Sc<sub>4</sub>MgCo<sub>3</sub> (space group P4/mmm) by r2SCAN meta-GGA -> cell volume V (8 atoms) 141.3 Å³
CaMgIn (space group P-62m) by PET-OMAD-S (machine-learned potential) -> cell volume V 239.5 Å³, number of atoms in the cell 9
Ru2SO6 (space group P212121) by r2SCAN+rVV10 -> cell volume V 835.2 Å³, number of atoms in the cell 72
SnFCl (space group P4/nmm) by mBEEF -> cell volume V 123.5 Å³, number of atoms in the cell 6, volume per atom 20.59 Å³